{"formula": "monoclinic CdAg2SiSe2S2", "sg": "C2, monoclinic", "xc": "r²SCAN shifted to the HSE06 gap", "computed optical absorption onset relative to Eg [eV]": 0.19, "photon energy hν at the 10 per micron onset of direct absorption [eV]": 3.23, "α_direct at λ = 589 nm [per μm]": 2.1, "theoretical maximum power conversion efficiency of a 0.5 μm thick solar cell from direct absorption [%]": 20.7}
{"formula": "orthorhombic Ca2Sb2O5", "sg": "Pnma, orthorhombic", "xc": "DFT-r2SCAN", "energy separation between the two highest valence bands [eV]": 0.00}
{"formula": "monoclinic WCaSr2O6", "case": "at 600 K", "xc": "DFT-r2SCAN", "phononic part of the thermal conductivity [W/(m·K)]": 1.6, "lattice contribution to thermal conductivity in the isotopically pure limit [W/(m·K)]": 1.6, "lattice thermal conductivity κL for 100 nm grains [W/(m·K)]": 1.4, "thermal diffusivity due to phonons [mm²/s]": 0.56, "CV [MJ/(m³ K)]": 2.81, "heat-capacity-weighted anharmonic linewidth-to-frequency ratio in percent": 7.8}
{"formula": "triclinic C8H8INO4S", "sg": "P-1, triclinic", "xc": "r²SCAN+rVV10", "nearest-neighbour bond length d(C–I) [angstrom]": 2.10}
{"formula": "triclinic C14H14Mn2N2O16P2", "sg": "P-1, triclinic", "xc": "r²SCAN+rVV10 shifted to the HSE06 gap", "computed optical absorption onset relative to Eg [eV]": 2.20, "photon energy hν at the 10 per micron onset of direct absorption [eV]": 5.29, "α_direct at λ = 589 nm [per μm]": 0.49, "theoretical maximum power conversion efficiency of a 0.5 μm thick solar cell from direct absorption [%]": 5.9}
{"formula": "cubic AgCu4Pd", "sg": "F-43m, cubic", "xc": "PBEsol+DMFT", "largest persistent d-electron local moment in the paramagnet [μB]": 0.012, "maximum instantaneous local moment of a d shell [μB]": 0.581, "quasiparticle mass renormalisation": 1.005}
{"formula": "rhombohedral Zr6CrI12", "sg": "R-3, rhombohedral", "xc": "r²SCAN and r²SCAN+rVV10", "electronic part of the relative permittivity (εel)": 6.46, "ionic permittivity": 2.65, "refr. index": 2.54, "birefringence Δn": 0.109, "reflectance in the transparent region below the gap": 0.189, "αel [Å³ per formula unit]": 99.5}
{"formula": "tetragonal Nb5LaK2O15", "sg": "P4/mbm, tetragonal", "xc": "DFT-r2SCAN", "mean Bader effective charge QB of K [e]": 0.88, "mean Bader effective charge QB of La [e]": 2.19, "mean Bader effective charge QB of Nb [e]": 2.92, "mean Bader effective charge QB of O [e]": -1.24}